First-principles data

Task: estimate the r2SCAN shifted to the HSE06 gap result for tetragonal KLi2S4Sb (space group No. 121).
Answer: direct absorption onset at α = 1 μm⁻¹ 3.77 eV, calculated absorption edge offset above Eg 0.48 eV, direct absorption onset at α = 10 μm⁻¹ 3.94 eV, α at 589 nm (direct transitions only) 0.00 per μm and theoretical maximum power conversion efficiency of a 0.5 μm thick solar cell from direct absorption 0.5 %

Q: What does r2SCAN+rVV10 shifted to the HSE06 gap give for C19H14F3OP (space group P-1)?
A: The direct absorption onset at α = 1 μm⁻¹ is 5.01 eV, the calculated absorption edge offset above Eg is 0.05 eV, the direct absorption onset at α = 10 μm⁻¹ is 5.06 eV, the α at 589 nm (direct transitions only) is 0.00 per μm and the theoretical maximum power conversion efficiency of a 0.5 μm thick solar cell from direct absorption is 0.0 %.